Simulation summary

## NaAg5In2Ge2O10 (C2/m)
DFT (r2SCAN) results
unit-cell volume (Z = 2): 528.4 Å³
volume per atom: 13.21 Å³

## ScZnIn (P63mc)
DFT (r2SCAN) results
volume of the unit cell: 120.5 Å³
number of formula units Z: 2

## Hf3Se2 (I4/mmm)
BEEF-vdW results
conventional cell volume (Z = 2): 221.2 Å³

## Hf5Ir3 (P6122)
DFT (r2SCAN) results
cell volume V (48 atoms): 910.1 Å³